Computed values

According to DFT (PBEsol), B2NAs [#160] has a conventional cell volume (hexagonal axes) of 116.3 Å³ and a number of formula units Z of 3. At the DFT (r2SCAN) level, ZnSc5Nb6O24 [#2] shows a conventional cell volume of 839.5 Å³ and a number of formula units Z of 2. At the r2SCAN+rVV10 level, NaLi(HSO4)2 [#1] shows a conventional cell volume of 159.7 Å³ and a number of formula units Z of 1. At the vdW-DF2 level, SnZnS2 [#187] shows a conventional cell volume of 250.3 Å³ and a number of formula units Z of 2.